formula  space group  method  remark  result
TiPtBi  R-3m, no. 166  r2SCAN+rVV10  -  cell volume V (hexagonal axes) 418.1 Å³; number of formula units Z 6; volume per atom 23.23 Å³
BaNi2  P6/mmm, no. 191  r2SCAN meta-GGA  -  unit-cell volume (Z = 1) 64.86 Å³
Sr2CaBN3  P4/mmm  r2SCAN meta-GGA  -  unit cell volume (Z = 1) 115.6 Å³
BiSb3Te6  Pm, no. 6  PBE+D3(BJ)  -  volume of the unit cell (10 atoms) 321.0 Å³
Ba7Ca5  Cmmm, no. 65  r2SCAN meta-GGA  -  volume of the conventional unit cell (24 atoms) 1333 Å³
CoPd2PtGe8  C2, no. 5  DFT (PBEsol)  -  unit cell volume (24 atoms) 391.9 Å³
Ce7Ni3  P6_3mc, no. 186  revPBE+D3  it relaxed far from the starting structure  cell volume V 435.6 Å³; number of atoms in the cell 20
Ba2SmMgN3  C2/m, no. 12  r2SCAN meta-GGA  -  volume of the unit cell 522.8 Å³; number of formula units Z 4
InSb  -  LAK  -  unit-cell volume (8 atoms) 300.2 Å³; volume per atom 37.53 Å³
NbMo2ReS8  P3m1, no. 156  rev-vdW-DF2  -  volume of the conventional unit cell (12 atoms) 216.8 Å³; volume per atom 18.07 Å³
Pb3S2Se  P2/m, no. 10  PET-OMat-S (machine-learned potential)  -  conventional cell volume 336.9 Å³; number of formula units Z 2
cubic perovskite BaTiO3  -  DFT (PBE)  -  cell volume 65.42 Å³; number of atoms in the cell 5; volume per atom 13.08 Å³
Y3GaCu4O8  C2/m, no. 12  DFT (PBEsol)  -  unit-cell volume 448.8 Å³; number of atoms in the cell 32; volume per atom 14.03 Å³
Pd2PtIn3  P-3m1, no. 164  r2SCAN meta-GGA  -  volume of the unit cell 105.5 Å³; number of formula units Z 1; volume per atom 17.58 Å³
YIr3  R-3m, no. 166  r2SCAN meta-GGA  -  unit-cell volume (hexagonal axes, 36 atoms) 631.4 Å³
In3AsTe3  Cm, no. 8  HSE06 hybrid DFT  -  unit cell volume (Z = 2) 480.2 Å³